AgPt₄ [#12] was studied in EAM (force field), where its unit-cell volume equals 152.3 Å³ and its number of atoms in the cell equals 10.

half-Heusler SnPdZr was studied in LAK, where its conventional cell volume equals 269.7 Å³ and its number of atoms in the cell equals 12.

Rh₃Sc₃SiP₂ [#189] was studied in DFT-r2SCAN, where its volume of the unit cell (Z = 1) equals 136.9 Å³.

Ti₂W₂Ta [#139] was studied in r²SCAN+SOC, where its unit cell volume (10 atoms) equals 166.5 Å³.

Within DFT-r2SCAN, Ca₃C₃O [#123] is found to have a conventional cell volume of 101.9 Å³ and a number of atoms in the cell of 7.

NbTi₅ [#191] was studied in HISS, where its unit cell volume equals 102.6 Å³ and its number of formula units Z equals 1.

Zn₄Hf₃Sc [#47] was studied in DFT-r2SCAN, where its unit cell volume equals 142.4 Å³, its number of formula units Z equals 1 and its volume per atom equals 17.80 Å³.

RbIF [#139] was studied in DFT-HSE06, where its unit cell volume (12 atoms) equals 375.4 Å³.

MnYSi [#129] was studied in DFT-HSE06 (remark: doubtful), where its cell volume (Z = 2) equals 121.6 Å³.

Within DFT-PBE, VNa₂F₆ [#162] is found to have a unit-cell volume (9 atoms) of 119.9 Å³ and a volume per atom of 13.32 Å³.

RuMo₃ [#123] was studied in HSE12s+SOC, where its unit cell volume (4 atoms) equals 59.50 Å³ and its volume per atom equals 14.88 Å³.

Rh₂Si [#62] was studied in vdW-DF3-opt2, where its unit-cell volume equals 158.6 Å³ and its number of atoms in the cell equals 12.